Crystal & Symmetry & System & Theory & Result \\
\hline
monoclinic PrY3S6 & No. 11 & at 600 K & r2SCAN & lattice thermal conductivity (a) 1.4 W/(m K); lattice thermal conductivity (b) 2.4 W/(m K); lattice thermal conductivity (c) 1.7 W/(m K) \\
monoclinic Na5GeP3 & No. 14 & at 300 K & r2SCAN & lattice thermal conductivity 0.84 W/(m K); isotopically pure lattice thermal conductivity 0.85 W/(m K); lattice thermal conductivity in 100 nm grains 0.79 W/(m K); lattice thermal diffusivity 0.47 mm²/s; isochoric heat capacity 1.81 MJ/(m³ K); heat capacity weighted anharmonic linewidth percent of frequency 4.3 \\